DFT results

At the PBE+U level, Mn4In2O9 (space group C2/m) (remark: another spin order may be lower) shows a net moment of 15.0 μB/formula unit.
At the r2SCAN+rVV10 level, beta-zinc pyrophosphate shows a net moment of 0.00 μB/formula unit.
According to r2SCAN, PtAl2Fe9 (space group P-3m1) (remark: another spin order may be lower) has a net moment of 24.4 μB/formula unit.
At the r2SCAN level, NaSc2B2O2 (space group R-3m) shows a net moment of 0.00 μB/formula unit.